Computed values

compound, space group, theory, zero-frequency electronic refractive index, ion-clamped dielectric constant, index of refraction at 589 nm, long-wavelength Δn, optical birefringence at 589 nm, lowest photon energy with direct absorption coefficient α_dir ≥ 1 μm⁻¹ [eV]
triclinic CaV₄O₂₀P₄, P1̄, r2SCAN+U shifted to the HSE06 gap, 2.14, 4.59, 2.29, 0.271, 0.321, 2.54